Task: estimate the r2SCAN+rVV10 with HSE06 band edges result for fluorine substituting for selenium in BiSiSe3 [#148] (at the allowed chemical potentials that minimize its formation energy) (remark: further charges may be stable).
Answer: formation energy in the +1 charge state with the Fermi level at the valence band maximum 0.55 eV and formation energy in the -1 charge state with the Fermi level at the valence band maximum 1.65 eV

Q: What does r2SCAN give for Nb2Co3Ge [#194]?
A: The magnitude of the Co quadrupole coupling constant is 32.4 MHz, the highest nuclear quadrupole resonance frequency of cobalt is 6.91 MHz, the electric field gradient Vzz at Ge is 1.01 ×10²¹ V/m², the EFG asymmetry parameter η at the Ge site is 0.00, the magnitude of the Ge quadrupole coupling constant is 4.76 MHz and the highest nuclear quadrupole resonance frequency of germanium is 0.794 MHz.

Q: What does r2SCAN give for BaSr2GaO4F [#140]?
A: The ΔE_hull is 0.0 meV per atom, the atomization energy per atom is 5.35 eV per atom and the mass density is 5.67 g/cc.

Task: estimate the r2SCAN+rVV10 result for K(110) deposited on Mo2N(101) (remark: this method failed its lab check).
Answer: interface separation energy 1.26 J/m2, work of adhesion (limited to the metal's work of cohesion) 0.26 J/m2 and contact angle θ 0 degrees

Task: estimate the r2SCAN+rVV10 shifted to the HSE06 gap result for C11H11NO3 [#2].
Answer: n∞ 1.78, high-frequency dielectric constant 3.15, real refractive index (589 nm) 1.85, long-wavelength birefringence 0.452, optical anisotropy Δn (589 nm) 0.583 and reciprocal dispersive power 11

Task: estimate the r2SCAN result for MnPt2Pd8 [C2/m] (spins alternating (010) planes).
Answer: magnetization M 0.0 μB per atom

Task: estimate the LAK result for CrPb2 [#180].
Answer: average DOS within approximately ±0.2 eV of the Fermi level 0.506 states/eV per atom, spin polarisation near the Fermi level 10.04 % and maximum local spin moment 4.168 μ_B

Task: estimate the r2SCAN result for PdAg6Au [#123].
Answer: Ag–Ag nearest-neighbor distance 2.86 angstrom, nearest-neighbour Pd–Ag distance 2.86 angstrom and nearest-neighbour Ag–Au distance 2.88 angstrom

Q: What does r2SCAN+rVV10 give for ThSe3 (thorium triselenide) [#11]?
A: The monolayer electron affinity χ is 4.62 eV, the monolayer thickness t (top to bottom atomic plane) is 6.48 angstrom, the bulk interlayer spacing is 9.54 angstrom and the closest interlayer contact distance is 3.91 angstrom.

Q: What does r2SCAN give for Rh2SnSi [Pmmn]?
A: The elastic constant C11 is 234 GPa, the elastic constant C12 is 124 GPa, the elastic constant C13 is 149 GPa, the elastic constant C22 is 336 GPa, the elastic constant C23 is 86.9 GPa and the elastic constant C33 is 229 GPa.

Task: estimate the r2SCAN result for NbRu2Pd [#123].
Answer: bulk resistivity times mean free path along the axis where the product is largest 9.07 ×10⁻¹⁶ Ω m²

Q: What does r2SCAN+U+rVV10 give for Sr3VBr8 [#21]?
A: The DOS effective mass md* of the conduction band is 3.1 m0, the NC (300 K) is 1.4e+20 per cm³, the energy offset of the next same-spin conduction band is 0.09 eV, the spin splitting between the conduction band edges is 0.46 eV, the effective hole mass is 17 m0 and the valence-band density-of-states effective mass is 8.7 m0.

Q: What does r2SCAN give for cementite-type Pd3P?
A: The incompressibility is 161 GPa.

Task: estimate the r2SCAN+U result for PbNiTeO6 [P-31c].
Answer: unsigned on-site spin magnetic moment (Ni, w/ SOC) 1.75 μ_B

Q: What does r2SCAN with spin–orbit coupling give for BaSe2S [#113] (remark: The undoped crystal's own electrons and holes change the coefficient by 10 μV/K or more up to 10¹⁸ per cm³ at 900 K, and the second set's often at heavier doping and lower temperature too. Those values hang on the gap, and on giving electrons and holes the same relaxation time. r2SCAN usually makes a gap too narrow. HSE06 gives these bands a gap of 1.86 eV)?
A: The ratio of electrical conductivity to relaxation time at 600 K without doping is 3.5e-05 ×10¹⁸ per Ω m s and the ratio of electrical conductivity to relaxation time at 900 K without doping is 0.0043 ×10¹⁸ per Ω m s.

Q: What does r2SCAN give for CuMg(SO4)2 [#14]?
A: The computed Eg (direct) is 1.74 eV.

Task: estimate the r2SCAN result for Ca2Ir2In [#15].
Answer: interband contribution to ε2 at 3 eV 14 and interband contribution to ε2 at 5 eV 4.9

Task: estimate the Stillinger-Weber (force field) result for Hg2Zn2STe3 [R3m] (remark: without LO-TO splitting).
Answer: highest-frequency Γ mode without LO–TO splitting 388 1/cm

Q: What does r2SCAN with HSE06 band edges give for B vacancy in MgSi2B12 [Pnma] (site 4c at 0.35 0.25 0.35)?
A: The E_ZPL (hole capture, initial charge -1) is 1.57 eV, the Franck–Condon shift for hole capture at charge -1 is 0.27 eV, the average phonon energy ⟨ħω⟩ for hole trapping at a defect of charge -1 is 58 meV, the lower limit on the Huang–Rhys factor for hole capture by a center of charge -1 is 4.6, the classical barrier ΔEb for non-radiative hole capture in the -1 charge state is 1.58 eV and the peak photon energy emitted if hole capture by the -1 charge state is radiative is 1.30 eV.

Q: What does r2SCAN give for Ba3Np2PuO9 [#12]?
A: The ΔE to next VB (same spin) is 0.00 eV.

Q: What does HSE06 give for holmium substituting for calcium in SrCa3Ge2 [#26] (crystallographic site 2a located at 0, 0.33, 0.37) (remark: 4f levels left out)?
A: The (+/0) level relative to the valence band maximum is 0.82 eV and the (+/0) level's depth below the conduction band minimum is 0.00 eV.

Q: What does PET-MAD-S 1.6 (machine-learned potential) give for MgYAu2Cd2 [#164] (+1.5% (0001) biaxial strain)?
A: The volume per atom is 21 Å^3/atom.

Task: estimate the r2SCAN+rVV10 result for Cs4Au2HBr [#10].
Answer: bromine 4p occupation number per atom 5.8 and barycentre of the filled part of the Br 4p band referenced to the valence band edge Ev -2.45 eV

Task: estimate the r2SCAN result for Zr3Pd2Zn9 [Immm].
Answer: electric field gradient Vzz at Pd -3.34 ×10²¹ V/m², EFG asymmetry parameter η at the Pd site 0.18, magnitude of the Pd quadrupole coupling constant 53.3 MHz and highest nuclear quadrupole resonance frequency of palladium 15.9 MHz

Task: estimate the HSE06 result for Rb2YPuTe4 [P2/m].
Answer: computed Eg (direct) 1.96 eV

Task: estimate the r2SCAN result for Pt4Cu [#166].
Answer: volume-normalized absorption cross section of a small nanosphere in water (400–700 nm) 13 μm²/μm³ and volume-normalized absorption cross section of a small nanosphere in water (700–1350 nm) 2.3 μm²/μm³

Q: What does r2SCAN+rVV10 give for Ba2Au4GeSb3 [#115]?
A: The electronic density of states at the Fermi level N(EF) is 0.31 per eV per atom.

Task: estimate the r2SCAN result for Nb14RhGa [#65].
Answer: electric field gradient Vzz at Rh 4.33 ×10²¹ V/m², EFG asymmetry parameter η at the Rh site 0.52, electric field gradient Vzz at Ga 4.68 ×10²¹ V/m², EFG asymmetry parameter η at the Ga site 0.25, magnitude of the Ga quadrupole coupling constant 19.4 MHz and highest nuclear quadrupole resonance frequency of gallium 9.79 MHz

Task: estimate the r2SCAN+rVV10 result for In8Bi3 [C2/m].
Answer: DOS at the Fermi level (SOC included) 0.47 per eV per atom

Task: estimate the r2SCAN result for BaMg2GaGe [#107].
Answer: electronic density of states at the Fermi level N(EF) 0.30 per eV per atom

Task: estimate the r2SCAN result for the La9AlSn2(001) surface [#123] (top layer 2 La, then LaSn, 2 La and LaAl and, on the other side, top layer LaSn, then 2 La and LaAl).
Answer: average surface formation energy 0.79 J/m2 and average isotropic surface stress (positive = tensile) 1.4 N/m

Q: What does r2SCAN+rVV10 give for Be(0001) deposited on CoSi(110)?
A: The interface separation energy is 2.51 J/m2, the work of adhesion (limited to the metal's work of cohesion) is 2.51 J/m2, the contact angle θ is 75 degrees and the vertical distance across the interface is 1.41 angstrom.